Simulation summary

Compound & Space group & Method & Result \\
\hline
InCo$_4$Dy$_7$Ge$_{12}$ & P4/m & r2SCAN & EFG tensor eigenvalue V$_{zz}$ for Co 3.37 ×10²¹ V/m²; asymmetry parameter η of the Co EFG tensor 0.41; Co quadrupolar coupling magnitude 34.2 MHz; highest nuclear quadrupole resonance frequency of cobalt 7.21 MHz; EFG tensor eigenvalue V$_{zz}$ for In -10.7 ×10²¹ V/m²; asymmetry parameter η of the In EFG tensor 0.00 \\
C$_{10}$H$_8$ClN$_3$O$_4$ & P$\bar{1}$ & r2SCAN+rVV10 & EFG tensor eigenvalue V$_{zz}$ for Cl 38.0 ×10²¹ V/m²; asymmetry parameter η of the Cl EFG tensor 0.08; Cl quadrupolar coupling magnitude 75.0 MHz; highest nuclear quadrupole resonance frequency of chlorine 37.5 MHz \\
LaScRu & P4/nmm & r2SCAN & EFG tensor eigenvalue V$_{zz}$ for La 20.2 ×10²¹ V/m²; asymmetry parameter η of the La EFG tensor 0.00; La quadrupolar coupling magnitude 101 MHz; highest nuclear quadrupole resonance frequency of lanthanum 21.6 MHz; EFG tensor eigenvalue V$_{zz}$ for Sc 2.13 ×10²¹ V/m²; asymmetry parameter η of the Sc EFG tensor 0.00 \\
NaCd2MoF8 & Cmmm & r2SCAN+U & EFG tensor eigenvalue V$_{zz}$ for Mo 3.34 ×10²¹ V/m²; asymmetry parameter η of the Mo EFG tensor 0.87; Mo quadrupolar coupling magnitude 1.78 MHz; highest nuclear quadrupole resonance frequency of molybdenum 0.481 MHz \\